Simulation summary

silicon diphosphate (P-1) | r2SCAN | volume of the unit cell: 220.0 Å³ | number of formula units Z: 2
CaMg2NAs (P4/mmm) | MS2 | cell volume: 84.91 Å³ | number of formula units Z: 1
Mo2Co5Pt (Amm2) | r2SCAN | volume of the unit cell: 194.6 Å³ | number of formula units Z: 2
MnCo5Tl6 (Cmmm) | PET-OMat-S (machine-learned potential) | unit cell volume: 397.8 Å³ | number of formula units Z: 2
CaZnO2 (R-3m) | r2SCAN | unit-cell volume (hexagonal axes, 24 atoms): 277.8 Å³
Cs2SrH4 (I4/mmm) | r2SCAN | conventional cell volume (14 atoms): 367.3 Å³
titanium monosilicide (Cmmm) | r2SCAN | volume of the conventional unit cell (4 atoms): 57.59 Å³ | volume per atom: 14.40 Å³
Ba8Cr3N8 (C2/m) | r2SCAN | conventional cell volume: 868.3 Å³ | number of atoms in the cell: 38 | volume per atom: 22.85 Å³
InScO3 (C2/m) | PW91 | unit-cell volume (Z = 4): 262.3 Å³
hexagonal Pd2Ge | rev-vdW-DF2 | unit cell volume (Z = 3): 136.0 Å³ | volume per atom: 15.11 Å³
beta-silver monoiodide | rev-vdW-DF2 | cell volume V (Z = 2): 140.1 Å³
Pb2BeCd3Se6 (P3m1) | HSE06 | unit-cell volume (Z = 1): 358.9 Å³ | volume per atom: 29.91 Å³
Be7SiN6 (Cm) | r2SCAN | volume of the unit cell (84 atoms): 607.3 Å³
hcp elemental lithium | vdW-DF2 | cell volume: 39.15 Å³ | number of atoms in the cell: 2 | volume per atom: 19.57 Å³
Ta3Mo5 (Pmmm) | LDA | volume of the unit cell: 126.4 Å³ | number of atoms in the cell: 8
Li2CdSnSe4 (I-42m) | PBEsol | cell volume (16 atoms): 408.3 Å³